Compound; Symmetry; Case; Functional; Result
Mo4Ir; I4/m; -; MS1; density of electronic states g(E) within roughly 0.2 eV on either side of the Fermi level 1.061 states/eV per atom
Y4PtGa3; No. 44; pressure: 1 GPa; PBEsol; density of electronic states g(E) within roughly 0.2 eV on either side of the Fermi level 0.750 states/eV per atom
Ti5Mo; P-1; (001) surface, 19.8 Å film; PBEsol; density of electronic states g(E) within roughly 0.2 eV on either side of the Fermi level 1.428 states/eV per atom
HfTe; No. 187; -; HSE12s; density of electronic states g(E) within roughly 0.2 eV on either side of the Fermi level 0.091 states/eV per atom
Y2Co2In; No. 71; -; r²SCAN; "density of electronic states g(E) within roughly 0.2 eV on either side of the Fermi level 0.722 states/eV per atom; spin polarization P close to the Fermi level -43.76 %; largest on-site spin moment 1.620 μB"
Si5C; No. 156; +1.6% biaxial strain parallel to (0001), zero out-of-plane strain; HSE06; "density of electronic states g(E) within roughly 0.2 eV on either side of the Fermi level 0.015 states/eV per atom; E(ε) − E(0) 6.734 meV/atom; avg. in-plane stress (+ = tension) 3.915 GPa"
TiHf2; No. 65; -; r²SCAN; density of electronic states g(E) within roughly 0.2 eV on either side of the Fermi level 1.803 states/eV per atom
WPt3; No. 194; -; SCAN+rVV10; density of electronic states g(E) within roughly 0.2 eV on either side of the Fermi level 0.514 states/eV per atom